Computed values

Hf₃GeO₈ (P4̄3m, no. 215) | r2SCAN | softest optical mode frequency at q = 0 (negative if unstable) 106.5 cm⁻¹ | average lattice thermal conductivity at 300 K 7.128 W/mK | mean phonon thermal conductivity κ_ph at 300 K, excluding phonon-isotope scattering 7.149 W/mK